Calculated properties

We ran GW (G₀W₀@r²SCAN) on CuInCr4S8 (F-43m) and found that its Z_VBM is 0.70 and its quasiparticle weight at the conduction band minimum is 0.74. We ran r²SCAN+rVV10 with HSE06 band edges on a Fm-3m SrO(100)/P-43m Cu3TaSe4(100) stack and found that its band offset VBM(film) − VBM(substrate) is -0.07 eV and its band offset CBM(film) − CBM(substrate) is 2.31 eV. When the Ca-Ir-Ga compound Ca2Ir2Ga (C2/c) is calculated with r²SCAN, the G is 35.5 GPa, the Young's modulus is 94.3 GPa, the Poisson's ratio (μ) is 0.33, the theoretical density is 8.53 g/cc, the bulk modulus −V(∂P/∂V) is 89.6 GPa and the elastic anisotropy index Aᵁ is 0.50. We ran r²SCAN on the (100) facet of La-Ni-Cu compound La3NiCu3 (C2/m) (10.0 Å film) and found that its mean density of states in a window of roughly ±0.2 eV centred on EF is 0.906 states/eV per atom. When the Y-Ni-Zn-Sn compound Y2Ni4ZnSn3 (P-4m2) is calculated with r²SCAN, the interband ε2 at 0.5 eV is 78, the interband ε2 at 0.75 eV is 31, the interband ε2 at 1 eV is 21, the interband ε2 at 1.25 eV is 16, the interband ε2 at 1.5 eV is 15 and the interband ε2 at 2 eV is 11. When Sc2Se3 (scandium sesquiselenide) (P2_1/m) (at 300 K) is calculated with r²SCAN+rVV10, the ω at 50% κph accumulation is 43 cm⁻¹ and the ω at 90% κph accumulation is 122 cm⁻¹. When RbCeON (R3m) is calculated with HSE06, the computed band-gap energy is 3.17 eV. We ran r²SCAN on SrZn2MoN4 (Pnma) and found that its computed smallest direct band-gap energy Eg,dir is 2.16 eV. When barium palladium tin arsenide (BaPd2SnAs) (P4/nmm) is calculated with r²SCAN, the L* (CIELAB colour) is 78, the a* is 2, the yellowness (b*) is 35 and the colour coordinate C* (CIELAB) is 35. We ran TM on ZnGa2Se4 (zinc selenogallate) (P-42m) and found that its formation enthalpy is -0.61 eV/atom. When HfO2 (hafnium dioxide) (Pbcn) is calculated with r²SCAN + spin-orbit coupling, the spin splitting of the valence band is 0.00 meV, the k-linear spin-splitting coefficient of the valence band is 0.00 eV Å, the conduction-electron spin splitting is 0.00 meV and the conduction-band spin-splitting constant α is 0.00 eV Å. When the Ba-Rh-Pd-Pt compound Ba8RhPdPt2 (Cmmm) is calculated with r²SCAN, the Ba 5d contribution to N(EF) in states per eV per Ba atom is 0.40, the Rh 4d contribution to N(EF) in states per eV per Rh atom is 0.083, the Pd 4d contribution to N(EF) in states per eV per Pd atom is 0.023 and the Pt 5d contribution to N(EF) in states per eV per Pt atom is 0.036. We ran HSE06 on rhombohedral BFO (R3c) (-3% biaxial strain in the (0001) plane, other dimensions held) (remark: doubtful: two programs disagree under PBEsol) and found that its shortest O–neighbor distance in the first coordination shell is 1.922 Å. When Ag3Au5 (Cmmm) is calculated with r²SCAN, the Ag 4d contribution to N(EF) in states per eV per Ag atom is 0.038 and the Au 5d contribution to N(EF) in states per eV per Au atom is 0.080. When GaB3N2P2 (Pm) is calculated with PBEsol, the avg. 1NN shell distance (Ga site) is 1.863 Å. We ran r²SCAN on bismuth hafnium zirconium oxide (BiHfZrO6) (Cmm2) and found that its pressure derivative of the band gap is 4.5 meV/GPa, its computed ∂Eg/∂(ln V) is -0.82 eV, its computed slope of the minimum direct gap vs. ln(V/V0) is 0.22 eV and its bulk modulus −V(∂P/∂V) is 183 GPa. When the KB5C(101) surface (P4mm) is calculated with r²SCAN (remark: may be polar), the γ_surf is 2.24 J/m². We ran r²SCAN with HSE06 band edges on the interface between Zr3Au and Ge(111) (remark: this method failed its lab check) and found that its φBn is 0.35 eV and its φBp is 0.31 eV. In the lab, TaC (Fm-3m) shows a C44 of 190 GPa (B1, single crystal, neutron data). We ran MS2 on rock-salt tantalum monocarbide (Fm-3m) and found that its C33 is 786 GPa, its C44 is 185 GPa and its C66 is 185 GPa. We ran r²SCAN on calcium aluminum phosphide (Ca11AlP9) (Iba2) and found that its electron effective mass m* is 1.70 m0. When the interface between ScIn3 and β-Ga2O3(100) is calculated with r²SCAN, the specific interface energy γi is -3.67 J/m². We ran r²SCAN+rVV10 with HSE06 band edges on substitutional nitrogen on the selenium site (NSe) in gamma-Sr2GeSe4 (site 4b at 0.25 0.08 0.81) and found that its luminescence band width at room temperature for capture of an electron by the defect with charge 0 is 0.42 eV. When Zr2AuC (R-3m) is calculated with r²SCAN, the formation enthalpy is -0.80 eV/atom. When the La-Cu-In compound La3Cu2In7 (Cmmm) is calculated with r²SCAN, the L* (CIELAB colour) is 80, the a* is -1, the yellowness (b*) is 4 and the colour coordinate C* (CIELAB) is 5.